DFT results

We ran MACE-MPA-0 (machine-learned potential) on Li_{Cu} in trigonal Ag5 Cu1 [No. 164] (1-in-4 replacement) and found that its substitution energy E_sub is -0.81 eV. We ran DFT-r2SCAN on orthorhombic La2 S2 Te1 [No. 71] and found that its average volume per atom is 36.2 Å^3/atom. We ran DFT-r2SCAN on monoclinic Ga2 Ge3 La4 Sn3 [No. 5] and found that its average volume per atom is 26.3 Å^3/atom. We ran r²SCAN+rVV10 and r²SCAN on tetragonal Mg1 Na1 Sb1 [No. 129] and found that its electron–LO-phonon coupling constant αe is 1.02, its electron polaron binding energy is 22 meV, its polaron mass for electrons is 0.49 m_e, its Fröhlich coupling constant α for holes is 1.30, its hole polaron binding energy is 29 meV and its m_pol (holes) is 0.64 m_e. When NiAs-type VS [P63/mmc] (at 10 GPa) is calculated with DFT (LDA), the D(E) averaged from about 0.2 eV below to about 0.2 eV above EF is 0.693 states/eV per atom and the average Fermi velocity is 3.856 10⁵ m/s. We ran r²SCAN shifted to the HSE06 gap on Cs2AgZn2F7 [I4/mmm] and found that its refractive index in the long-wavelength limit is 1.58, its optical permittivity ε_opt is 2.49, its optical constant n at 589 nm is 1.59, its double refraction at long wavelengths is 0.001, its Δn at 589 nm is 0.001 and its Abbe number is 72. When triclinic C13H16ClNOS [No. 2] is calculated with r²SCAN+rVV10, the shortest H–O bond length is 0.99 Å, the shortest C–H bond length is 1.08 Å, the shortest C–N bond length is 1.33 Å, the C–C nearest-neighbor distance is 1.37 Å, the shortest C–S bond length is 1.68 Å and the shortest H–Cl bond length is 2.04 Å. We ran DFT-HSE06 on Ag2SnPbTe4 [Fmm2] (remark: doubtful: it includes the strain energy of another functional's geometry) and found that its formation energy from the elements is -0.22 eV per atom.